First-principles data

When RbCdIrI<sub>2</sub>Br<sub>2</sub>Cl<sub>2</sub> (space group P1) is calculated with BLYP, the direction-averaged hole mass m<sub>h</sub> (harmonic mean) is 2.455 m0. We ran TASK on MgBe<sub>3</sub>Se<sub>4</sub> (space group P-43m) ((001) in-plane biaxial strain of +3%) and found that its direction-averaged hole mass m<sub>h</sub> (harmonic mean) is 0.531 m0.